r²SCAN and HSE06 run on La5Gd3O12 in P1 finished: frequency of the strongest IR mode = 230 cm⁻¹, highest infrared intensity among the vibrational modes = 2370 km/mol, total infrared absorption intensity = 17720 km/mol, largest ωLO among the polar modes = 571 cm⁻¹
r²SCAN with HSE06 band edges run on Sr2TiO(PO4)2 in Cc, La_{Sr} center, at (0, 0.38, 0.5), Wyckoff 4a (remark: further charges may be stable) finished: (+1/0) defect level above the top of the valence band = 3.49 eV, (+1/0) defect level below the bottom of the conduction band = 1.04 eV
r²SCAN+D3(BJ) run on Sr2AuO2Cl in R-3m, lattice parameters set to Sr2AuO2Br values finished: lowest optical-branch frequency at the BZ center (negative for an imaginary mode) = 50.08 cm⁻¹, average ε∞ = 3.474, polarization-averaged long-wavelength refractive index = 1.864, optical birefringence (extraordinary minus ordinary) = -0.023
r²SCAN+rVV10 run on cubic TiPtGe(110)/orthorhombic MgTe2O5(001) finished: work of separation = 2.21 J/m2, shortest interatomic distance across the interface = 1.71 angstrom, potential step due to the interface dipole = 0.75 eV
r²SCAN run on VMnB3 in Cmcm finished: incompressibility = 264 GPa
HSE06 run on NiSO3·5H2O in P1 finished: theoretical energy band gap = 4.75 eV
r²SCAN with HSE06 band edges run on Ag2BeSiSe4 in I-4, V_{Se} center finished: zero-phonon line for electron capture in charge state +2 = 1.55 eV, relaxation energy for electron capture in charge state +2 = 0.50 eV, mean energy of the phonons coupled to electron capture by a center of charge +2 = 27 meV, lower bound on the HR factor for electron capture at charge +2 = 18.4, classical activation energy for non-radiative electron capture by a centre of charge +2 = 0.55 eV, luminescence band maximum for radiative capture of an electron by the defect with charge +2 = 1.05 eV
PBEsol run on Ta2WNbP4 in P-6m2 finished: lowest optical-branch frequency at the BZ center (negative for an imaginary mode) = 104.5 cm⁻¹, ρph(300 K) in the ab plane = 24.03 μΩ cm, phonon-limited electrical resistivity ρc at 300 K = 21.22 μΩ cm, total EPC strength λ = 0.222, electron mean free path λ (300 K) = 11.35 nm